Simulation summary

Formula & Space group & Functional & Result \\
\hline
MgO$_{3}$Zn$_{2}$ & #8 & SevenNet-l3i5+D3(BJ) (machine-learned potential) & volume of the unit cell (24 atoms) 289.8 Å³ \\
CaCd$_{2}$O$_{3}$ & #164 & WC & volume of the unit cell 78.44 Å³; number of atoms in the cell 6; volume per atom 13.07 Å³ \\
Cl$_{6}$DyNa$_{3}$ & #163 & r²SCAN+rVV10 & volume of the conventional unit cell (Z = 2) 516.6 Å³ \\
Au$_{3}$Ba$_{2}$P$_{3}$ & #71 & HSE06 & unit cell volume 729.9 Å³; number of atoms in the cell 32 \\